compound, symmetry, case, method, result, measured
CuAg₄, "P4/nmm, No. 129", -, DFT (r2SCAN), "electrons per atom (filled shells, Cu 3d) 9.8; band centre from the Fermi level (filled shells, Cu 3d) -2.81 eV; electrons per atom (filled shells, Ag 4d) 9.9; band centre from the Fermi level (filled shells, Ag 4d) -4.80 eV", -
FePt2Ni, P4/mmm, +0.75% biaxial strain in the (001) plane, DFT (r2SCAN), lattice constant a 3.883 Å; lattice constant c 3.609 Å; density 15.40 g/cm³; mean distance to the nearest neighbour 2.651 Å; shortest distance from Ni to its first shell of neighbours 2.651 Å; longest distance from Ni to its first shell of neighbours 2.746 Å, "unstrained FePt2Ni (ferronickelplatinum, P4/mmm): a = 3.871, c = 3.635 Å, density = 15.39 g/cm³"
La₄Al₂O₉, "P2₁/c, No. 14", -, DFT (r2SCAN), "rms displacement at 298 K (La, a) 0.068 Å; rms displacement at 298 K (La, b) 0.070 Å; rms displacement at 298 K (La, c) 0.075 Å; rms displacement at 298 K (Al, a) 0.068 Å; rms displacement at 298 K (Al, b) 0.067 Å; rms displacement at 298 K (Al, c) 0.068 Å", -
NaAuHfO₃, "C2/m, No. 12", -, DFT (r2SCAN), net moment 0.00 μB/atom, -